Simulation summary

crystal	symmetry	case	theory	remark	result
monoclinic Ba2BiInPd6	C2/m	-	DFT (r2SCAN)	-	mean Bader charge (Ba) 1.35 e; mean Bader charge (Pd) -0.51 e; mean Bader charge (In) 0.41 e; mean Bader charge (Bi) -0.02 e
NiRhO4	Cmmm	-	r2SCAN+U	-	interband ε2 (0.5 eV) 18; interband ε2 (0.75 eV) 21; interband ε2 (1 eV) 24; interband ε2 (1.25 eV) 21; interband ε2 (1.5 eV) 18; interband ε2 (2 eV) 10
rhombohedral AuCrTe2	R-3m	-	r2SCAN+rVV10	-	bulk modulus 56 GPa
monoclinic CuSb3Sn2	Cc	-	r2SCAN+rVV10	-	mean Bader basin volume (Cu) 18.5 Å³; mean Bader basin volume (Sn) 30.8 Å³; mean Bader basin volume (Sb) 35.8 Å³
Pb2Ti3O8	C2/m	N on O's site, site 4i at 0.09 0 0.4, in the growth that favours it most	r2SCAN+rVV10 with HSE06 band edges	further charges may be stable	formation energy with Fermi level at valence band top (charge +1) 2.41 eV; formation energy with Fermi level at valence band top (charge -1) 3.27 eV
hexagonal InKO2	P63/mmc	(11-20) biaxial strain, ε = -1%	MACE-MPA-0 (machine-learned potential)	-	energy relative to the unstrained cell 1.503 meV/atom; mean in-plane stress, positive in tension -1.607 GPa
triclinic O12P4Pu	P-1	-	r2SCAN shifted to the HSE06 gap	-	onset of direct absorption at 1 per μm 3.42 eV; theoretical onset above band gap 0.09 eV; onset of direct absorption at 10 per μm 4.91 eV; direct absorption at 589 nm 0.00 per μm; efficiency of an ideal solar cell 0.5 μm thick by direct absorption 1.6 %
orthorhombic CoCrIr2	Pmmn	-	DFT (r2SCAN)	-	energy of formation -0.14 eV/atom
orthorhombic Mn2Ni3Rh3	Pmmm	-	DFT (r2SCAN)	metallic, and in good metals electrons carry most of the heat	bulk over shear modulus 2.07; longitudinal sound speed 5.72 km/s; transverse sound speed 3.10 km/s; mean sound speed 3.46 km/s; Debye temperature 443 K; minimum lattice thermal conductivity 1.2 W/(m K)
Sc2V4O9	P-3c1	(01-11) surface	DFT (r2SCAN)	-	surface energy 1.52 J/m2
monoclinic Ga2Pt4Y3	C2/m	-	DFT (r2SCAN)	-	interband ε2 (3 eV) 9.5; interband ε2 (5 eV) 8.9
monoclinic Ag2O7P2Pd	C2/c	-	DFT (r2SCAN)	-	shear modulus 11.5 GPa; Young's modulus 32.6 GPa; Poisson ratio 0.42; density 4.95 g/cm³; hydrostatic bulk modulus 52.1 GPa; universal anisotropy index 10
monoclinic PaS3	P21/m	-	r2SCAN+rVV10	-	elastic constant (C11) 50.1 GPa; elastic constant (C12) 28.2 GPa; elastic constant (C13) 33.8 GPa; elastic constant (C22) 154 GPa; elastic constant (C23) 31.8 GPa; elastic constant (C33) 79.0 GPa
orthorhombic Mg2NiRhSb2	Ibam	-	DFT (r2SCAN)	-	quadrupole coupling size (Ni) 9.05 MHz; highest NQR line (Ni) 4.73 MHz; field gradient Vzz (Rh) -3.40 ×10²¹ V/m²; field gradient's asymmetry (Rh) 0.70; field gradient Vzz (Sb) -14.5 ×10²¹ V/m²; field gradient's asymmetry (Sb) 0.15
cubic CGa2Mn6N	Fm-3m	-	DFT (r2SCAN)	-	log moment slope with log volume 0.82; hydrostatic bulk modulus 122 GPa
tetragonal K5PS	P4/mmm	-	DFT-PBEsol	-	lowest optical phonon at the zone centre (negative if imaginary) 49.88 cm⁻¹
monoclinic AcH2I3	C2/m	-	r2SCAN+rVV10	-	volume 38.2 Å³/atom
Co2HfAl	Fm-3m	elements: metals	DFT (r2SCAN)	-	energy of the cheapest swap of two unlike atoms 1.83 eV
triclinic BCoHO9P2Pb	P-1	-	r2SCAN+U	-	elastic constant (C11) 106 GPa; elastic constant (C12) 44.6 GPa; elastic constant (C13) 42.7 GPa; elastic constant (C22) 106 GPa; elastic constant (C23) 58.1 GPa; elastic constant (C33) 133 GPa
monoclinic Ba5N6Y	C2/m	-	DFT-PBEsol	-	energy of formation -0.30 eV/atom
LaSc5Zn4	-	(101) slab, thickness: approx. 10 Å, indexing: ordered cell, substitution: Mg for outermost Sc	HISS	-	theoretical band gap 0.00 eV
rhombohedral FeO12P3Ti2	R-3c	(01-12) facet, half a layer of O termination above half a layer of Fe, half a layer of O and 2 O	DFT (r2SCAN)	-	moment within spheres of topmost atoms (Fe) 3.18 μB; moment within spheres of topmost atoms (Ti) 0.01 μB
BiW on amorphous HfO2	-	-	DFT (r2SCAN)	a learned potential made the glass	work function of the parted electrode 4.04 eV; unrelaxed work of separation 0.211 J/m²
orthorhombic RhTaV2	Ama2	-	DFT (r2SCAN)	-	mean Bader basin volume (Ta) 15.5 Å³; mean Bader basin volume (V) 11.2 Å³; mean Bader basin volume (Rh) 20.7 Å³
K4MgPu3O12	Im-3m	-	DFT (r2SCAN)	-	magnetisation 0.24 T
La2MgPt2Zn3	Cm	-	DFT (r2SCAN)	-	mean interband ε2 from 800 to 2500 nm 32
monoclinic BS4SbSn	P21	(10-1) facet, Sn termination above S	r2SCAN+rVV10	-	outer atoms move out from slab middle (Sn) -0.05 Å
glassy Hf0.7La0.3O1.105N0.497	-	-	r2SCAN+rVV10	a learned potential made the glass; this method failed its lab check; its conductivities tend to be low	Allen-Feldman thermal conductivity (600 K) 0.874 W/(m K)
orthorhombic BrInO	Pmmn	positive charge carriers (holes)	HSE06 + SOC	-	Seebeck coefficient at 300 K (doping 1e+18 per cm³) 578 μV/K; Seebeck coefficient at 300 K (doping 1e+19 per cm³) 382 μV/K; Seebeck coefficient at 300 K (doping 1e+20 per cm³) 201 μV/K; Seebeck coefficient at 300 K (doping 1e+21 per cm³) 85 μV/K
stannite-type CuGaS4Zn2	-	-	the RPA on formation and cohesion (on r2SCAN's orbitals)	-	cohesive energy by the RPA 3.27 eV per atom; formation energy by the RPA -0.88 eV per atom
monoclinic Cs4KO7Ti2Tl	P21	-	DFT (r2SCAN)	-	density 4.50 g/cm³; cohesive energy 4.62 eV/atom
monolayer MoSe2 on RhTe2	-	-	r2SCAN+rVV10	-	unrelaxed work of separation 0.330 J/m²; spacing 3.388 Å; work function of the contact 5.177 eV; change of vacuum level on adding the sheet -0.343 eV